DFT results

Mg2MnF6 [P42/mnm] was studied in r2SCAN+SOC, where its magneto-crystalline anisotropy energy density K_MCA equals -0.0078 MJ/m³, its magnetocrystalline anisotropy energy equals -0.0051 meV per magnetic atom and its spin part of the magnetisation equals 0.56 T.
Within r2SCAN+SOC, Ni5Rh6Zn [Immm] is found to have a magneto-crystalline anisotropy energy density K_MCA of 2.86 MJ/m³, a magnetocrystalline anisotropy energy of 0.25 meV per magnetic atom, a magnetocrystalline anisotropy field μ₀H_A of 9.7 T, a dimensionless magnetic hardness (κ) of 2.57, an upper limit of the energy product of 108 kJ/m³ and a spin part of the magnetisation of 0.74 T.
Within r2SCAN+SOC, Ni4Pt5 [I4/mmm] is found to have a magneto-crystalline anisotropy energy density K_MCA of -3.42 MJ/m³, a magnetocrystalline anisotropy energy of -0.65 meV per magnetic atom and a spin part of the magnetisation of 0.53 T.
Within r2SCAN+SOC, CoRh6Ga intermetallic [C2/m, monoclinic] is found to have a magneto-crystalline anisotropy energy density K_MCA of 0.75 MJ/m³ and a magnetocrystalline anisotropy energy of 0.51 meV per magnetic atom.
Co4Ni intermetallic [I4/m, tetragonal] was studied in r2SCAN+SOC, where its magneto-crystalline anisotropy energy density K_MCA equals -0.68 MJ/m³, its magnetocrystalline anisotropy energy equals -0.045 meV per magnetic atom and its spin part of the magnetisation equals 1.75 T. In the lab, Co0.8Ni0.2 (alloy, hcp, P63/mmc) shows a magnetic anisotropy constant of 0.17 MJ/m³ (single crystal, K1 (Ku1), minor fcc phase present, torque magnetometry). In the lab, Ni0.2Co0.8 (alloy, hcp, P63/mmc) shows a saturation magnetisation of 1.635 T.
Within r2SCAN+SOC, ScHf2Co9 intermetallic [R-3m, rhombohedral] is found to have a magneto-crystalline anisotropy energy density K_MCA of 1.62 MJ/m³, a magnetocrystalline anisotropy energy of 0.18 meV per magnetic atom, a magnetocrystalline anisotropy field μ₀H_A of 4.8 T, a dimensionless magnetic hardness (κ) of 1.67, an upper limit of the energy product of 146 kJ/m³ and a spin part of the magnetisation of 0.86 T.
Within r2SCAN+SOC, Nb2MnGa3 intermetallic [R-3m, rhombohedral] is found to have a magneto-crystalline anisotropy energy density K_MCA of 0.21 MJ/m³ and a magnetocrystalline anisotropy energy of 0.12 meV per magnetic atom.
Mn2Pd3Pt3 intermetallic [Pmmm, orthorhombic] was studied in r2SCAN+SOC, where its magneto-crystalline anisotropy energy density K_MCA equals 0.55 MJ/m³.
WNi4Pt5 [P4/mmm] was studied in r2SCAN+SOC, where its magneto-crystalline anisotropy energy density K_MCA equals 1.39 MJ/m³ and its magnetocrystalline anisotropy energy equals 0.29 meV per magnetic atom.
Within r2SCAN+SOC, KV(SO4)2 [C2/m] is found to have a magneto-crystalline anisotropy energy density K_MCA of 0.018 MJ/m³ and a magnetocrystalline anisotropy energy of 0.019 meV per magnetic atom.
Within r2SCAN+SOC, RbCrIO6 [C2] is found to have a magneto-crystalline anisotropy energy density K_MCA of 0.033 MJ/m³ and a magnetocrystalline anisotropy energy of 0.029 meV per magnetic atom.
Within r2SCAN+SOC, NH4MnAs3S6 [R3] is found to have a magneto-crystalline anisotropy energy density K_MCA of 0.0088 MJ/m³ and a magnetocrystalline anisotropy energy of 0.015 meV per magnetic atom.
Within r2SCAN+SOC, Fe2Si [Cmcm] is found to have a magneto-crystalline anisotropy energy density K_MCA of 0.88 MJ/m³, a magnetocrystalline anisotropy energy of 0.094 meV per magnetic atom, a magnetocrystalline anisotropy field μ₀H_A of 1.4 T, a dimensionless magnetic hardness (κ) of 0.67, an upper limit of the energy product of 485 kJ/m³ and a spin part of the magnetisation of 1.56 T.
Within r2SCAN+SOC, V2MnFeIr2Al2 [P-4m2] is found to have a magneto-crystalline anisotropy energy density K_MCA of 0.62 MJ/m³ and a magnetocrystalline anisotropy energy of 0.40 meV per magnetic atom.
the rubidium manganese scandium selenide RbMnScSe3 [Cmcm, orthorhombic] was studied in r2SCAN+SOC, where its magneto-crystalline anisotropy energy density K_MCA equals 0.15 MJ/m³ and its magnetocrystalline anisotropy energy equals 0.15 meV per magnetic atom.
Within r2SCAN+SOC, rhombohedral BiFeO3 [R3c] is found to have a magneto-crystalline anisotropy energy density K_MCA of -0.060 MJ/m³ and a magnetocrystalline anisotropy energy of -0.024 meV per magnetic atom.
TiVMn intermetallic [Amm2, orthorhombic] was studied in r2SCAN+SOC, where its magneto-crystalline anisotropy energy density K_MCA equals 0.011 MJ/m³, its magnetocrystalline anisotropy energy equals 0.0019 meV per magnetic atom and its spin part of the magnetisation equals 0.18 T.
Within r2SCAN+SOC, the yttrium chromium antimonide Y6CrSb2 [P-62m, hexagonal] is found to have a magneto-crystalline anisotropy energy density K_MCA of -0.14 MJ/m³ and a magnetocrystalline anisotropy energy of -0.22 meV per magnetic atom.
Within r2SCAN+SOC, FePdPtAg intermetallic [P4mm, tetragonal] is found to have a magneto-crystalline anisotropy energy density K_MCA of -6.06 MJ/m³, a magnetocrystalline anisotropy energy of -2.3 meV per magnetic atom and a spin part of the magnetisation of 0.76 T.
Within r2SCAN+SOC, Co7Ir3 intermetallic [C2/m, monoclinic] is found to have a magneto-crystalline anisotropy energy density K_MCA of 11.4 MJ/m³, a magnetocrystalline anisotropy energy of 1.2 meV per magnetic atom, a magnetocrystalline anisotropy field μ₀H_A of 18 T, a dimensionless magnetic hardness (κ) of 2.42, an upper limit of the energy product of 490 kJ/m³ and a spin part of the magnetisation of 1.57 T.
Within r2SCAN+SOC, the nickel selenide Ni2Se3 [P-31c, trigonal] is found to have a magneto-crystalline anisotropy energy density K_MCA of 0.30 MJ/m³ and a magnetocrystalline anisotropy energy of 0.083 meV per magnetic atom.
Within r2SCAN+SOC, Zr2TaFe intermetallic [P4mm, tetragonal] is found to have a magneto-crystalline anisotropy energy density K_MCA of 0.68 MJ/m³, a magnetocrystalline anisotropy energy of 0.32 meV per magnetic atom, a magnetocrystalline anisotropy field μ₀H_A of 8.4 T, a dimensionless magnetic hardness (κ) of 4.56, an upper limit of the energy product of 8 kJ/m³ and a spin part of the magnetisation of 0.20 T.
Within r2SCAN+SOC, MnBrCl2 [C2/m, monoclinic] is found to have a magneto-crystalline anisotropy energy density K_MCA of 0.28 MJ/m³ and a magnetocrystalline anisotropy energy of 0.17 meV per magnetic atom.
Within r2SCAN+SOC, CoPdZn2 [P4/mmm] is found to have a magneto-crystalline anisotropy energy density K_MCA of -0.64 MJ/m³ and a magnetocrystalline anisotropy energy of -0.21 meV per magnetic atom.